DFT results

With GGA-PBEsol, we obtain for La2AlSi (Amm2) a cell volume V (Z = 2) of 210.6 Å³.
Calculations on Ge$_{5}$Te$_{6}$ (P-31c) with r²SCAN yield a cell volume V of 689.0 Å³ and a number of formula units Z of 2.
Calculations on BaAgAs (P6$_{3}$/mmc) with GGA-PBE yield a cell volume V (Z = 2) of 173.3 Å³ and a volume per atom of 28.89 Å³.
With r²SCAN, we obtain for Ni15Zn4Ge (P4/mmm) a cell volume V of 220.6 Å³, a number of atoms in the cell of 20 and a volume per atom of 11.03 Å³.
With GGA-PBEsol, we obtain for NbMo3 (Cmmm) a cell volume V of 126.5 Å³ and a number of formula units Z of 2.
With GGA-PBEsol, we obtain for Ir$_{4}$Ni$_{4}$Ge$_{3}$Si$_{5}$ (Pm) a cell volume V of 217.0 Å³, a number of formula units Z of 1 and a volume per atom of 13.56 Å³.
Calculations on γ-CuBr with MACE-MPA-0+D3(BJ) (machine-learned potential) yield a cell volume V of 179.0 Å³ and a number of atoms in the cell of 8.
With GGA-PBEsol, we obtain for BeCd$_{2}$ZnSe$_{4}$ (R3m) a cell volume V (hexagonal axes) of 569.3 Å³ and a number of atoms in the cell of 24.